We ran HSE06+SOC on mobile holes (h⁺) in orthorhombic SnZnAg₂Te₂S₂ in Fmm2, orthorhombic and found that its Seebeck coefficient at 300 K and a carrier concentration of 1e+18 cm⁻³ is 529 μV K⁻¹, its Seebeck coefficient at 300 K and a carrier concentration of 1e+19 cm⁻³ is 352 μV K⁻¹, its Seebeck coefficient at 300 K and a carrier concentration of 1e+20 cm⁻³ is 188 μV K⁻¹ and its Seebeck coefficient at 300 K and a carrier concentration of 1e+21 cm⁻³ is 52 μV K⁻¹.
When chromium monoboride (021) [Cmcm] grown on Bi₂Te₂S (0001) [R3̄m], coincidence cell 2 is calculated with r2SCAN+rVV10, the shortest nearest-neighbor distance across the interface is 2.51 Å and the interface dipole is 0.263 eV.
When the Na_W + W_Na antisite pair in hexagonal WNa₆P₄ in P6₃mc, hexagonal (charge: 0) is calculated with DFT (r2SCAN), the formation energy of a pair of neighbouring anti-site defects is 4.09 eV.
We ran r2SCAN+SOC on monoclinic CrSrNaO₄ in P2₁/m, monoclinic and found that its m_orb(Cr) for M ∥ [1 0 0.32] is -0.010 μ_B and its Cr orbital moment for magnetization along the b axis is -0.013 μ_B.
We ran r2SCAN+rVV10 on orthorhombic OF₂ in Aea2, orthorhombic and found that its bulk elastic modulus is 9 GPa.
We ran r2SCAN+rVV10 with HSE06 band edges on I-4 ZnGa2S4(100) on Cmc21 Zn2PN3(100) and found that its VBM of ZnGa₂S₄ relative to Zn₂PN₃ is -2.41 eV and its CBM of ZnGa₂S₄ relative to Zn₂PN₃ is -3.04 eV.
When the (-111) surface of Ni7PdSi8 in P-1 (ending in NiPdSi2 over 2 Ni) is calculated with DFT (r2SCAN), the change in distance of the outermost Ni atoms from the slab midplane on relaxation is -0.35 Å, the change in distance of the outermost Pd atoms from the slab midplane on relaxation is -0.17 Å and the change in distance of the outermost Si atoms from the slab midplane on relaxation is -0.19 Å.
When tungsten diselenide/WSi₂N₄ bilayer is calculated with r2SCAN+rVV10 with HSE06 band edges (remark: this method failed a lab check: barrier for holes), the VBM of WSi₂N₄ relative to WSe₂ is -0.482 eV.
We ran r2SCAN+rVV10 on monoclinic Au₂Ba₆NS in P2₁/c, monoclinic and found that its DOS at EF is 0.71 per eV per atom.
We ran DFT (PBEsol) on Mn5Si3O12 in Ia-3d and found that its spin moment of manganese is 4.24 μ_B.
When triclinic Zn₂HgK₂H₆ in P1̄, triclinic is calculated with DFT (r2SCAN), the formation energy from the elements is -0.2 eV atom⁻¹.
We ran DFT (r2SCAN) on tetragonal Cd₂Au₄Sr in I4/mmm, tetragonal and found that its average Bader volume per Sr atom is 17.8 Å³, its average Bader volume per Au atom is 23.8 Å³ and its average Bader volume per Cd atom is 17.3 Å³.